{"compound": "Lu₂SbO₃Br₃", "space_group": "P-3m1", "method": "r2SCAN+D4", "total magnetic moment per formula unit [μB]": 0.00}
{"compound": "stannite-type Cu₂CoSiS₄", "method": "DFT (PBE)", "total magnetic moment per formula unit [μB]": 0.00}